Simulation summary

According to r2SCAN with HSE06 band edges, Si$_{P}$ in SrSi$_7$P$_{10}$ (P1, No. 1) (Wyckoff position 1a at (0.92, 0.64, 0.16), chemical potentials most favourable to the defect) has a formation energy with Fermi level at valence band top (charge +1) of 0.33 eV, a formation energy with Fermi level at valence band top (charge 0) of 1.49 eV and a formation energy with Fermi level at valence band top (charge -1) of 2.29 eV.
According to r2SCAN+rVV10 with HSE06 band edges, Vac$_{Sn}$ in ordered CdSn$_{0.5}$Si$_{0.5}$As$_2$ (I$\bar{4}$, No. 82) (in the growth regime where the defect forms most readily) (remark: further charges may be stable) has a formation energy with Fermi level at valence band top (charge -4) of 6.13 eV.
At the r2SCAN with HSE06 band edges level, Cl$_{O}$ in ZnTaO$_3$F (P$\bar{1}$, No. 2) (Wyckoff position 2i (0.21, 0.38, 0.9), at the chemical potential limit that most favours the defect) shows a formation energy with Fermi level at valence band top (charge +1) of -2.61 eV, a formation energy with Fermi level at valence band top (charge 0) of 2.26 eV and a formation energy with Fermi level at valence band top (charge -1) of 8.05 eV.
According to r2SCAN with HSE06 band edges, Se$_{i}$ in Cu$_2$HfSe$_3$ (C2/m, No. 12) (in the growth regime where the defect forms most readily) (remark: further charges may be stable) has a formation energy with Fermi level at valence band top (charge 0) of 2.14 eV and a formation energy with Fermi level at valence band top (charge -1) of 3.72 eV.
According to r2SCAN with HSE06 band edges, H$_{i}$ in AgZn$_2$GaO$_4$ (I$\bar{4}$2m, No. 121) (Δμ from equilibrium with the host's decomposition products) has a formation energy with Fermi level at valence band top (charge 0) of 1.39 eV.
According to r2SCAN with HSE06 band edges, N$_{Al}$ in ordered Ga$_{0.25}$Al$_{0.75}$N (P$\bar{4}$3m, No. 215) (in the growth regime where the defect forms most readily) has a formation energy with Fermi level at valence band top (charge +2) of 5.58 eV, a formation energy with Fermi level at valence band top (charge +1) of 6.88 eV, a formation energy with Fermi level at valence band top (charge 0) of 9.32 eV, a formation energy with Fermi level at valence band top (charge -1) of 11.99 eV and a formation energy with Fermi level at valence band top (charge -2) of 16.22 eV.
At the r2SCAN with HSE06 band edges level, F$_{O}$ in Bi$_3$Al$_5$O$_{12}$ (Ia$\bar{3}$d, No. 230) (in the growth regime where the defect forms most readily) (remark: further charges may be stable) shows a formation energy with Fermi level at valence band top (charge +1) of -1.27 eV.
At the r2SCAN with HSE06 band edges level, O$_{i}$ in Ba$_2$Y$_2$O$_5$ (C2/m, No. 12) (in the growth regime where the defect forms most readily) (remark: further charges may be stable) shows a formation energy with Fermi level at valence band top (charge 0) of 1.46 eV, a formation energy with Fermi level at valence band top (charge -1) of 3.16 eV and a formation energy with Fermi level at valence band top (charge -2) of 5.16 eV.
At the r2SCAN with HSE06 band edges level, F$_{i}$ in trigonal potassium hexafluorogermanate (in the growth regime where the defect forms most readily) shows a formation energy with Fermi level at valence band top (charge 0) of 2.22 eV and a formation energy with Fermi level at valence band top (charge -1) of 6.42 eV.
According to r2SCAN+rVV10 with HSE06 band edges, Vac$_{In}$ in In$_2$Se$_2$S (I4$_1$md, No. 109) (in the growth regime where the defect forms most readily) (remark: further charges may be stable) has a formation energy with Fermi level at valence band top (charge +1) of 0.47 eV, a formation energy with Fermi level at valence band top (charge 0) of 1.62 eV, a formation energy with Fermi level at valence band top (charge -1) of 2.74 eV, a formation energy with Fermi level at valence band top (charge -2) of 4.50 eV and a formation energy with Fermi level at valence band top (charge -3) of 6.31 eV.
According to r2SCAN with HSE06 band edges, Cl$_{S}$ in SrB$_2$S$_4$ (P2$_1$/c, No. 14) (Wyckoff site 4e at 0.27, 0.01, 0.86, growth conditions giving the lowest defect formation energy) (remark: further charges may be stable) has a formation energy with Fermi level at valence band top (charge +1) of -0.41 eV, a formation energy with Fermi level at valence band top (charge 0) of 1.73 eV and a formation energy with Fermi level at valence band top (charge -1) of 3.73 eV.
At the r2SCAN with HSE06 band edges level, Se vacancy in CuBSeS (Cc) (in the growth that favours it most) shows a formation energy with Fermi level at valence band top (charge +2) of 1.73 eV, a formation energy with Fermi level at valence band top (charge +1) of 2.54 eV, a formation energy with Fermi level at valence band top (charge 0) of 2.40 eV, a formation energy with Fermi level at valence band top (charge -1) of 3.55 eV and a formation energy with Fermi level at valence band top (charge -2) of 5.33 eV.
At the r2SCAN with HSE06 band edges level, interstitial H in SrO2 (Pnma) (in equilibrium with the phases into which the crystal would decompose) (remark: further charges may be stable) shows a formation energy with Fermi level at valence band top (charge +1) of 0.77 eV, a formation energy with Fermi level at valence band top (charge 0) of 0.60 eV and a formation energy with Fermi level at valence band top (charge -1) of 2.11 eV.
At the r2SCAN+rVV10 with HSE06 band edges level, N$_{Se}$ in ordered Mg$_{0.5}$Cd$_{0.25}$Zn$_{0.25}$Se (I$\bar{4}$2m, No. 121) (in the growth regime where the defect forms most readily) shows a formation energy with Fermi level at valence band top (charge +2) of 2.88 eV, a formation energy with Fermi level at valence band top (charge +1) of 2.77 eV, a formation energy with Fermi level at valence band top (charge 0) of 3.04 eV and a formation energy with Fermi level at valence band top (charge -1) of 3.58 eV.
At the r2SCAN with HSE06 band edges level, H$_{i}$ in ScIn(BO$_3$)$_2$ (R$\bar{3}$, No. 148) (in the growth regime where the defect forms most readily) shows a formation energy with Fermi level at valence band top (charge +1) of -1.72 eV and a formation energy with Fermi level at valence band top (charge -1) of 6.41 eV.
At the r2SCAN with HSE06 band edges level, Ge on B's site in SmBO3 (P-1) (site 2i at 0.02 0.79 0.24, in the growth that favours it most) (remark: further charges may be stable) shows a formation energy with Fermi level at valence band top (charge +1) of -1.90 eV, a formation energy with Fermi level at valence band top (charge 0) of 1.73 eV and a formation energy with Fermi level at valence band top (charge -1) of 4.69 eV.